Computed values

| Crystal | Space group | Method | Result |
|---|---|---|---|
| HgTcF5 | C2/c | r2SCAN | ΔE_hull 98 meV atom⁻¹; crystal binding energy relative to isolated atoms 3.57 eV/atom; density of states at the Fermi level 0.14 per eV per atom; bare linear specific-heat coefficient γ_b 2.31 mJ/(mol K²); mass density 6.09 g/cm3; energy of formation including the spin-orbit interaction -1.974 eV/atom |
| CaGe | Cmcm | r2SCAN | vibrational entropy at 50 K 5.8 J/(mol K); vibrational entropy at 100 K 22.6 J/(mol K); vibrational entropy at 200 K 50.4 J/(mol K); vibrational entropy at 298 K 68.8 J/(mol K); vibrational entropy at 600 K 102.8 J/(mol K); vibrational entropy at 1000 K 128.2 J/(mol K) |
| YRuPbSi | P2₁/m | PBEsol+DMFT | Sommerfeld coefficient γ 3.768 mJ/(mol K²) |
| Nb₄Al₂C | Fd3̄m | r2SCAN | ΔE_hull 67 meV atom⁻¹; crystal binding energy relative to isolated atoms 6.22 eV/atom; density of states at the Fermi level 0.29 per eV per atom; bare linear specific-heat coefficient γ_b 4.76 mJ/(mol K²); mass density 6.76 g/cm3 |